DFT results

When Er<sub>2</sub>MgSe<sub>4</sub> spinel (at 300 K) is calculated with r2SCAN+rVV10, the median phonon MFP for thermal transport is 110 nm, the median phonon group velocity (heat-carrying modes) is 1.8 km s⁻¹ and the median heat-carrier lifetime is 43 ps. When CaZn<sub>2</sub>As<sub>2</sub> (space group P-3m1) (at 300 K) is calculated with DFT-r2SCAN, the median phonon MFP for thermal transport is 40 nm, the median phonon group velocity (heat-carrying modes) is 2.4 km s⁻¹ and the median heat-carrier lifetime is 13 ps. We ran r2SCAN+rVV10 on Rb2K2HgSb2 (space group R-3m) (at 300 K) and found that its median phonon MFP for thermal transport is 24 nm, its median phonon group velocity (heat-carrying modes) is 1.3 km s⁻¹ and its median heat-carrier lifetime is 16 ps. We ran DFT-r2SCAN on K3Cu2O4 (space group Cmcm) (at 300 K) and found that its median phonon MFP for thermal transport is 8.3 nm, its median phonon group velocity (heat-carrying modes) is 2.6 km s⁻¹ and its median heat-carrier lifetime is 3.4 ps. When Ba<sub>2</sub>YAlS<sub>5</sub> (space group Cmc2<sub>1</sub>) (at 600 K) is calculated with r2SCAN+rVV10, the median phonon MFP for thermal transport is 13 nm, the median phonon group velocity (heat-carrying modes) is 2.1 km s⁻¹ and the median heat-carrier lifetime is 6.0 ps. We ran DFT-r2SCAN on ZnSc2S4 (space group Fd-3m) (at 600 K) and found that its median phonon MFP for thermal transport is 57 nm, its median phonon group velocity (heat-carrying modes) is 3.1 km s⁻¹ and its median heat-carrier lifetime is 19 ps. We ran r2SCAN+rVV10 on Sc<sub>2</sub>Se<sub>3</sub> (space group R-3m) (at 600 K) and found that its median phonon MFP for thermal transport is 13 nm, its median phonon group velocity (heat-carrying modes) is 2.3 km s⁻¹ and its median heat-carrier lifetime is 5.7 ps. When CuCo2(PO4)2 (space group P-1) (at 600 K) is calculated with r2SCAN+U, the median phonon MFP for thermal transport is 23 nm, the median phonon group velocity (heat-carrying modes) is 3.0 km s⁻¹ and the median heat-carrier lifetime is 6.1 ps. When AgCuGa<sub>2</sub>Se<sub>4</sub> (space group I-4) (at 300 K) is calculated with DFT-r2SCAN, the median phonon MFP for thermal transport is 68 nm, the median phonon group velocity (heat-carrying modes) is 1.9 km s⁻¹ and the median heat-carrier lifetime is 33 ps. When NiRuSe<sub>4</sub> (space group P2<sub>1</sub>/c) (at 300 K) is calculated with DFT-r2SCAN, the median phonon MFP for thermal transport is 33 nm, the median phonon group velocity (heat-carrying modes) is 2.6 km s⁻¹ and the median heat-carrier lifetime is 14 ps. We ran r2SCAN+rVV10 on SmOBr (space group P4/nmm) (at 300 K) and found that its median phonon MFP for thermal transport is 20 nm, its median phonon group velocity (heat-carrying modes) is 2.5 km s⁻¹ and its median heat-carrier lifetime is 7.6 ps. When ordered inverse spinel Mn<sub>2</sub>TiO<sub>4</sub> (at 600 K) is calculated with r2SCAN+U, the median phonon MFP for thermal transport is 41 nm, the median phonon group velocity (heat-carrying modes) is 3.6 km s⁻¹ and the median heat-carrier lifetime is 10 ps.